crystal; space group; functional; remark; net moment per formula unit [μB]
tetragonal Zn4MgLi3; I-42d; r2SCAN; -; 0.00
monoclinic IrCuAg2Co2; C2/m; HSEsol; another spin order may be lower; 5.13
tetragonal Ga2Co2Sr; I4/mmm; r2SCAN; -; 0.00
rhombohedral TaSr3LiO6; R-3c; r2SCAN; -; 0.00
orthorhombic UPb2AgS5; Cmc2_1; r²SCAN+rVV10; -; 0.00
rhombohedral VYI6; R3; r²SCAN+rVV10; -; 2.0
monoclinic CrTiLiNaSe4; P2/m; r2SCAN; another spin order may be lower; 4.0
cubic AlNiFeTi; F-43m; mBEEF; "doubtful; other calculations of this phase find no net moment"; 1.00
double perovskite OsCuSr2O6; -; r2SCAN; doubtful; 2.43
orthorhombic Mg3B2O6; Pnnm; r2SCAN; -; 0.00
tetragonal TiFeN2; P4/mmm; r2SCAN; -; 0.00
trigonal B2F9P; P3m1; r²SCAN+rVV10; -; 0.00
triclinic IrBaO4; P-1; r2SCAN; the magnetic order is undecided; 0.00
cubic Ni4MgLa; F-43m; r2SCAN; the magnetic order is undecided; 0.7
rhombohedral Mn3MgNa2O8; R-3m; LDA; another spin order may be lower; 9.00
cubic CdZnCu4O8; F-43m; r2SCAN; -; 8.00
K2Ag4S3; C2/m; PBE; -; 0.00
As2Te2S; C2; rev-vdW-DF2; -; 0.00
Sc3RhPt2Al3; P-62m; r2SCAN; -; 0.00
monoclinic W18O49; -; BEEF-vdW; -; 0.00
tetragonal YNaTe4; P4/nbm; r²SCANh; -; 0.00
cubic Cu3Co; Pm-3m; HSE06; another spin order may be lower; 1.98
triclinic In2Zn3O6; P1; HSE06; -; 0.00
orthorhombic OsWSiB; Cmcm; r2SCAN; -; 0.00
tetragonal Pu2K2I2Cl5; I4/mmm; r²SCAN+rVV10; -; 0.00
orthorhombic RuBiAgO4; Pmna; r²SCAN+rVV10; -; 0.00
cubic SnAgTi; F-43m; PBEsol; not the ground state; 0.56
tetragonal CuBa2TeO6; I4/mmm; LDA; other calculations of this phase find no net moment; 0.76
rhombohedral Be2Zr2C3; R-3m; r2SCAN; -; 0.00
VMn2B4; Immm; r2SCAN; -; 4.5
orthorhombic Ni3FeB5; Cmcm; r2SCAN; -; 0.00
Ni5Pt4; I4/mmm; r2SCAN; -; 5.86